When MoSSe on Mo0.25W0.75Te2 is calculated with HSE06 with r2SCAN's spin-orbit shift, the calculated lower sheet's gap is 1.223 eV and the calculated upper sheet's gap is 1.938 eV.